DFT results

[r²SCAN] orthorhombic PdSbO4 [Cmmm]: D_calc = 6.98 g/cm^3, decomposition energy ΔEd (compound minus competing phases) = 34 meV per atom, cohesive energy Ec = 4.02 eV/atom, DOS at the Fermi level = 0.19 per eV per atom
[r²SCAN] MnSc2HfS6 [R3], at 300 K: lattice thermal conductivity κL in the a direction = 2.4 W m⁻¹ K⁻¹, b-axis lattice thermal conductivity = 2.4 W m⁻¹ K⁻¹, κL along c = 2.9 W m⁻¹ K⁻¹
[GGA-PBEsol] tetragonal PtAuSn4 [P4/mmm]: minimum optical phonon frequency ω_min at the Γ point (imaginary modes negative) = 47.77 cm-1, e-ph resistivity at 300 K (I ∥ ab) = 23.05 μΩ cm, phonon resistivity ρph parallel to c at T = 300 K = 17.34 μΩ cm, electron-phonon interaction constant lambda = 0.606, electron MFP at 300 K = 6.968 nm
[HSE] monoclinic In3Ga2P3Sb2 [Cm], (010) slab, 6.3 Å slab: average nearest-neighbor distance ⟨dNN⟩ = 2.491 angstrom, extent of the slab's atomic coordinates along the surface normal = 5.236 angstrom, shortest interatomic distance = 2.330 angstrom
[PBEsol+SOC] rhombohedral Hf3Ta3ZrV2 [R3]: near-Fermi-level density of states (DOS, window half-width ≈ 0.4 eV) = 1.303 states/eV per atom, alloy formation enthalpy from the P3m1 parent compounds HfTaZr and HfTaV = -13.78 meV per atom
[r²SCAN] tetragonal Zr2TiAu [P42/mmc]: average Bader volume per Zr atom = 17.2 Å³, average Bader volume per Ti atom = 14.5 Å³, average Bader volume per Au atom = 29.2 Å³
[HSE06 with spin–orbit coupling] monoclinic CdBeSe2 [Cm], holes: Seebeck coefficient α for a doping density of 1e+18/cm³ at 300 K = 449 μV/K, Seebeck coefficient α for a doping density of 1e+19/cm³ at 300 K = 258 μV/K, Seebeck coefficient α for a doping density of 1e+20/cm³ at 300 K = 107 μV/K, Seebeck coefficient α for a doping density of 1e+21/cm³ at 300 K = 35 μV/K
[r2SCAN+U] rhombohedral CoGeF6 [R-3]: splitting between the top valence band and the next same-spin band = 0.00 eV
[r2SCAN+U] monoclinic Ti4O7 [C2/m]: net magnetization = 0.00 μB per atom
[r²SCAN] monoclinic Y2Mo3Si4 [P21/c]: calculated band gap = 0.00 eV
[r2SCAN shifted to the HSE06 gap] tetragonal CeNCl [P4/nmm]: long-wavelength refractive index = 2.67, high-frequency relative permittivity = 7.15, index of refraction at 589 nm = 3.11, Δn(λ → ∞) = 0.207, birefringence at 589 nm = 0.315, photon energy hν at the 1 per micron onset of direct absorption = 2.59 eV
[r2SCAN+D3(BJ)-ATM+SOC] W2N3 [P63/mmc], at 6 GPa: near-Fermi-level density of states (DOS, window half-width ≈ 0.2 eV) = 0.359 states/eV per atom